DFT results

We ran r²SCAN on Al11S16 in P-4m2 and found that its permittivity at 633 nm (ε1) is 4.7 and its permittivity at 633 nm (ε2) is 0.16. We ran r²SCAN on Pt6Ga2B in Fm-3m and found that its permittivity at 633 nm (ε1) is 5.6 and its permittivity at 633 nm (ε2) is 46. We ran r²SCAN on orthorhombic ZrTi4N6 in Cmcm, no. 63 and found that its permittivity at 633 nm (ε1) is 5.7 and its permittivity at 633 nm (ε2) is 2.6. We ran r²SCAN on orthorhombic NbV2Mo in Pmma, no. 51 and found that its permittivity at 633 nm (ε1) is -5.1 and its permittivity at 633 nm (ε2) is 28. When hexagonal Y2MgN in P63/mmc, no. 194 is calculated with r²SCAN, the permittivity at 633 nm (ε1) is -3.9 and the permittivity at 633 nm (ε2) is 10. We ran r²SCAN on orthorhombic Sc2SbSe in Pnma, no. 62 and found that its permittivity at 633 nm (ε1) is 7.7 and its permittivity at 633 nm (ε2) is 7.8. We ran r²SCAN on tetragonal NiPdZn2 in P4/mmm, no. 123 and found that its permittivity at 633 nm (ε1) is -6.8 and its permittivity at 633 nm (ε2) is 15. We ran r²SCAN on orthorhombic HfTi4Al in Cmmm, no. 65 and found that its permittivity at 633 nm (ε1) is -3.2 and its permittivity at 633 nm (ε2) is 22. We ran r²SCAN on orthorhombic SrCaGa3 in Cmcm, no. 63 and found that its permittivity at 633 nm (ε1) is -1.4 and its permittivity at 633 nm (ε2) is 19. When PtAuZn6 in R-3m is calculated with r²SCAN, the permittivity at 633 nm (ε1) is -11 and the permittivity at 633 nm (ε2) is 19. When tetragonal Ni2CoGe in I4/mmm, no. 139 is calculated with r²SCAN, the permittivity at 633 nm (ε1) is -9.6 and the permittivity at 633 nm (ε2) is 26. When trigonal ZrNbHgC in P-3m1, no. 164 is calculated with r²SCAN, the permittivity at 633 nm (ε1) is 0.05 and the permittivity at 633 nm (ε2) is 20.